First-principles data

Crystal	Space group	System	Functional	Remark	Result	observed
InGeS3	C2/m, monoclinic	-	r2SCAN with spin–orbit coupling	The undoped crystal's own electrons and holes change the coefficient by 10 μV/K or more up to 10¹⁹ per cm³ at 900 K, and the second set's often at heavier doping and lower temperature too. Those values hang on the gap, and on giving electrons and holes the same relaxation time. r2SCAN usually makes a gap too narrow. HSE06 gives these bands a gap of 1.41 eV	undoped Seebeck coefficient (best conducting, 600 K) -609 μV/K; undoped Seebeck coefficient (best conducting, 900 K) -458 μV/K; undoped Seebeck coefficient (second, 600 K) -235 μV/K; undoped Seebeck coefficient (second, 900 K) -147 μV/K; undoped Seebeck coefficient (third, 600 K) -376 μV/K; undoped Seebeck coefficient (third, 900 K) -192 μV/K	-
ZnNi(CN)4	P4_2/mcm, tetragonal	-	r2SCAN shifted to the HSE06 gap	-	refractive index at long wavelengths 1.64; electronic permittivity 2.68; refractive index at 589 nm 1.66; birefringence at long wavelengths 0.127; birefringence at 589 nm 0.134; Abbe number 35	-
Ba2Pd5Sn3	Ibam, orthorhombic	-	r²SCAN	-	electrons per atom (filled shells, Ba 5p) 6.0; band centre from the Fermi level (filled shells, Ba 5p) -13.48 eV; electrons per atom (filled shells, Pd 4d) 9.5; band centre from the Fermi level (filled shells, Pd 4d) -2.84 eV; electrons per atom (filled shells, Sn 5s) 1.5; band centre from the Fermi level (filled shells, Sn 5s) -7.52 eV	-
C10H6Cd2O10	C2/c, monoclinic	-	r2SCAN+rVV10	-	elastic constant (C46) 2.3 GPa	-
Cs3Cu2Br5	Pnma, orthorhombic	-	r2SCAN+rVV10	-	gap slope with pressure 177 meV/GPa; computed gap slope with log volume -2.78 eV; computed least direct gap slope with log volume -2.83 eV; hydrostatic bulk modulus 15.7 GPa	-
BaYAgTe3	Cmcm, orthorhombic	-	HSE06	-	computed band gap 1.36 eV	-
10H-SiC	P3m1, trigonal	Si vacancy defect, Wyckoff position 1b at (1/3, 2/3, 0.1), growth conditions that minimize the defect formation energy	r2SCAN with HSE06 band edges	-	formation energy with Fermi level at valence band top (charge +2) 3.03 eV; formation energy with Fermi level at valence band top (charge +1) 4.34 eV; formation energy with Fermi level at valence band top (charge -1) 8.16 eV; formation energy with Fermi level at valence band top (charge -2) 10.64 eV; formation energy with Fermi level at valence band top (charge -3) 13.63 eV; formation energy with Fermi level at valence band top (charge -4) 16.86 eV	-
SrMg14NiO16	Pmmm	-	r2SCAN+U	-	net moment 0.00 μB/atom	-
gamma-InSe	-	at a pressure of 2 GPa	rev-vdW-DF2	-	lowest optical phonon at the zone centre (negative if imaginary) 39.47 cm⁻¹; mean lattice thermal conductivity at 300 K 6.193 W/(m K); lattice thermal conductivity across the c axis at 300 K 7.820 W/(m K); lattice thermal conductivity along the c axis at 300 K 2.939 W/(m K); mean lattice thermal conductivity at 300 K with a single isotope of each element 6.298 W/(m K)	InSe (γ, R3m) at ambient pressure: thermal conductivity 0.76 W/(m K) (along c), thermal conductivity 8.5 W/(m K) (in the basal plane), thermal conductivity 1.74 W/(m K) (along c)
C5H3N3OS	C2/c, monoclinic	-	r2SCAN+rVV10	-	electrons per atom (filled shells, C 2p) 2.6; band centre from the valence band top (filled shells, C 2p) -4.55 eV; electrons per atom (filled shells, H 1s) 0.7; band centre from the valence band top (filled shells, H 1s) -5.94 eV; electrons per atom (filled shells, O 2p) 4.6; band centre from the valence band top (filled shells, O 2p) -3.42 eV	-
CaAg6Au6	Immm, orthorhombic	-	r²SCAN	-	plasma frequency 5.84 eV; rms Fermi velocity 9.55 ×10⁵ m/s; resistivity times mean free path 14.5 ×10⁻¹⁶ Ω m²; lowest plasma frequency 5.66 eV; highest plasma frequency 6.18 eV; resistivity times mean free path along best axis 13.4 ×10⁻¹⁶ Ω m²	-
YScMg	Cmcm, orthorhombic	-	r²SCAN	-	energy of formation -0.04 eV/atom	-
pyrite-type RuS2	Pa-3	at 300 K	r²SCAN	-	frequency below which heat is carried in 100 nm grains (50%) 134 cm-1; frequency below which heat is carried in 100 nm grains (90%) 301 cm-1	-
K6NaCaSc(CN2)6	P2/m	-	Boltzmann equation in the hybrid HSE06	-	share of the lattice thermal conductivity that is tunnelling between modes at 300 K by the Boltzmann equation in HSE06 44.87 %; ratio of the best direction's lattice thermal conductivity to the worst's at 300 K by the Boltzmann equation in HSE06 1.57; lattice thermal conductivity in its worst direction at 300 K by the Boltzmann equation in HSE06 0.87 W/(m K); mean width of the phonons, as a share of their frequency, at 300 K by the Boltzmann equation in HSE06 6.20 %; mean lattice thermal conductivity in HSE06 at 300 K 1.12 W/(m K)	-
CrSiO2	P2/c, monoclinic	-	HSE06	-	sizes of the largest moments within atomic spheres (Cr) 2.42 μB	-
TbCoC2	Amm2, orthorhombic	-	r²SCAN	-	interband ε2 (3 eV) 11; interband ε2 (5 eV) 6.4	-